First-principles data

| Compound | Symmetry | System | experimental value | Functional | Remark | Theoretical band gap [eV] |
|---|---|---|---|---|---|---|
| Rb2GeW3O12 | C2 | - | - | HSE06 | - | 4.22 |
| rubidium calcium trifluoride (RbCaF$_3$) | Pm$\bar{3}$m | - | band gap = 10.8 eV (perovskite, impurity luminescence excitation spectrum) | HSE06 | - | 8.68 |
| Sr2NiZn3Ga4 | P-4m2 | - | - | r2SCAN | - | 0.00 |
| Pb$_3$Sn$_2$S$_5$ | Immm | - | - | HSE12s+SOC | doubtful: the gap is so narrow that the bands may be crossed or inverted | 0.02 |
| NaCa$_2$YBr$_8$ | P2/m | - | - | HSE06 | - | 5.22 |
| KHg$_2$F$_8$ | C2/m | - | - | HSE06 | - | 0.19 |
| WMo$_2$O$_8$ | P$\bar{3}$m1 | - | - | r2SCAN | - | 0.00 |
| In2SiS3 | P-1 | - | - | HSE06 | - | 1.80 |
| FrYSe$_4$ | P4/nbm | - | - | HSE06 | - | 1.26 |
| chromous orthosilicate (Cr$_2$SiO$_4$) | Fddd | - | - | HSE06 | - | 3.94 |
| Y$_2$Sc$_2$Sn$_2$C | I4/mmm | - | - | r2SCAN | - | 0.00 |
| Na$_6$Cu$_9$(PO$_4$)$_8$ | P$\bar{1}$ | - | - | r2SCAN+U | - | 1.92 |
| CdAlAsSe | R3m | - | - | LDA | - | 0.83 |
| MnGaGe | P4/nmm | under biaxial strain of +3.6% in the (001) plane | - | PBEsol+DMFT | - | 0.00 |
| HfTiFe$_4$ | P$\bar{3}$m1 | - | - | HSE06 | - | 0.00 |
| NaNbSeS | P6$_3$mc | - | - | HSE06 | - | 1.03 |
| CoSeO3·H2O | P21/c | - | - | HSE06 | - | 4.67 |
| Ni$_3$MoTe$_4$ | P$\bar{4}$3m | - | - | r2SCAN | - | 0.00 |
| K2RuONCl5 | Pnma | - | - | HSE06 | - | 3.36 |
| AgY2 | P4/mmm | - | - | r2SCAN | - | 0.00 |
| Cu$_2$HgZrSe$_2$Te$_2$ | Fmm2 | +2% (100) biaxial strain, out-of-plane dimension fixed | - | HSE06 | - | 0.96 |
| Sr$_2$Pb$_4$Te$_5$S | C2/m | in the Sr$_2$Sn$_4$Te$_5$S lattice | - | HSE06 | - | 1.59 |
| Bi6ZnO4(AsO4)4 | P1 | - | - | r2SCAN | - | 3.85 |
| CsIn$_5$Bi$_2$ | P3m1 | - | - | r2SCAN+SOC | - | 0.00 |
| Sr7Sn3O2 | Cmmm | - | - | HSE06 | - | 0.00 |
| CaMnOsP$_2$ | I$\bar{4}$m2 | - | - | HSE06 | - | 0.00 |
| Cs$_2$KYAs$_2$ | Ibam | - | - | HSE06 | - | 1.84 |
| RbBaP | F$\bar{4}$3m | - | - | SCAN0 | - | 2.35 |
| CuFePb | P4/nmm | - | - | r2SCAN | - | 0.00 |
| In2AlP3 | P-3m1 | -1% biaxial strain in the (0001) plane | - | HSE06 | - | 0.00 |
| V$_2$NbMoTe$_8$ | Pmm2 | - | - | HSE06 | - | 0.00 |
| ScPdIn$_2$(001) slab | Cmcm | 10.9 Å thick film | - | HSE12s | - | 0.00 |